When ordered AgInSe0.5S1.5 in C2 is calculated with HSE06 with spin–orbit coupling, the S (undoped, highest-σ direction, 900 K) is -533 μV/K, the S (undoped, second-best conducting axis, 900 K) is -560 μV/K and the Seebeck coeff. (intrinsic, 3rd most conductive direction, 900 K) is -558 μV/K. We ran r2SCAN shifted to the HSE06 gap on Ag2S2O7 in C2/m and found that its index of refraction for c-polarized light (589 nm) is 1.71, its index of refraction for b-polarized light (589 nm) is 1.72 and its refractive index along a* (λ = 589 nm) is 1.72. We ran GGA-PBEsol on Rb2AuCuTe2 in C2/m and found that its average volume per atom is 38.0 Å^3/atom. When La6Al3Ga2Ge in C2 is calculated with HSE03, the density of states within about 0.4 eV of the Fermi energy is 0.811 states/eV per atom. When NpPS4 in I41/acd is calculated with r2SCAN meta-GGA, the EFG Vzz (P) is 0.34 ×10²¹ V/m² and the EFG asymmetry parameter η at the P site is 0.47. When p-type conduction in AcBr3 in P63/m is calculated with r2SCAN with spin–orbit coupling, the Seebeck coefficient at 900 K and a carrier concentration of 1e+18 cm⁻³ is 756 μV/K, the Seebeck coefficient at 900 K and a carrier concentration of 1e+19 cm⁻³ is 558 μV/K, the Seebeck coefficient at 900 K and a carrier concentration of 1e+20 cm⁻³ is 360 μV/K and the Seebeck coefficient at 900 K and a carrier concentration of 1e+21 cm⁻³ is 168 μV/K. When ordered Hg0.5Zn0.5Se0.5S0.5 in R3m is calculated with r2SCAN+rVV10, the bulk modulus K is 64 GPa. We ran r2SCAN+U on ZnCoF6 in R-3 (at 300 K) and found that its a-axis lattice thermal conductivity is 5.1 W/m-K, its b-direction phonon thermal conductivity kph is 5.1 W/m-K and its κ_lat (c axis) is 6.7 W/m-K.